First-principles data

Formula & Space group & System & Functional & Remark & Result \\
\hline
lanthanum scandium hafnium oxide (La$_8$Sc$_7$HfO$_{24}$) & P-1 & - & r²SCAN & - & density 6.16 g/cc; decomposition energy ΔE$_d$ (compound minus competing phases) 20 meV/atom; cohesive energy per atom 7.14 eV atom⁻¹; N(E$_F$) 0.21 per eV per atom \\
beta-BaCu$_4$S$_3$ & - & electron trapped by its own lattice distortion & r²SCAN & The perfect crystal gains by a distortion that a defect or a carrier set off in another calculation, so it is probably unstable at 0 K, and these numbers are for the undistorted form; no self-trapped carrier was found & polaron binding energy 0.00 eV \\
U-Pd-Pt compound UPdPt$_6$ & P4/mmm & - & r²SCAN & - & mean Bader charge on uranium atoms 1.80 e; mean Bader charge on palladium atoms 0.10 e; mean Bader charge on platinum atoms -0.32 e \\
barium magnesium lanthanum oxide (BaMgLa$_2$O$_5$) & Immm & - & r2SCAN+D3(BJ)-ATM & - & lowest zone-centre optic mode frequency (negative when imaginary) 22.38 1/cm; ⟨ε$_∞$⟩ 4.216; polarization-averaged long-wavelength refractive index 2.053 \\
Ag-Zn compound AgZn & Cm & - & r²SCAN & - & ρλ along the worst axis 13.1 ×10⁻¹⁶ Ω m² \\
K2BaGa4Si8Te24 & P422 & - & r2SCAN+rVV10 & - & theoretical energy band gap 0.29 eV \\
V-Mn-Pd compound V$_2$MnPd$_6$ & C2/m & - & r2SCAN with spin–orbit coupling & - & magnetic anisotropy constant K 0.16 MJ/m³; magnetic anisotropy energy (MAE) 0.045 meV per magnetic atom \\
C$_5$H$_8$N$_2$O$_5$ & P-1 & - & r2SCAN+rVV10 & - & mean Bader charge on carbon atoms 1.16 e; mean Bader charge on hydrogen atoms 0.39 e; mean Bader charge on oxygen atoms -1.25 e; mean Bader charge on nitrogen atoms -1.31 e \\
Fe-Rh-Al compound FeRh$_6$Al$_5$ & Cmmm & - & r²SCAN & - & free-carrier plasma frequency 2.49 eV; square root of the mean-square Fermi velocity 3.47 ×10⁵ m/s; resistivity–mean free path product (ρλ) 31.9 ×10⁻¹⁶ Ω m²; ħω_p,min 2.02 eV; maximum plasma frequency 2.86 eV; resistivity scaling figure of merit ρλ for the best axis 27.3 ×10⁻¹⁶ Ω m² \\
aluminum boride (AlB) & C2 & - & r²SCAN & - & density 2.85 g/cc; decomposition energy ΔE$_d$ (compound minus competing phases) 32 meV/atom; cohesive energy per atom 4.91 eV atom⁻¹; N(E$_F$) 0.19 per eV per atom \\
ScInN2 & P4/nmm & - & MACE-MPA-0+D3(BJ) (machine-learned potential) & - & volume 12.0 Å^3/atom \\
Ba-Cu compound Ba$_2$Cu$_3$ & R-3m & spin-orbit: if heavy & r²SCAN & - & r2SCAN resistivity of a square wire of width 8 nm at 300 K, including any spin-orbit correction 44.5 uOhm cm \\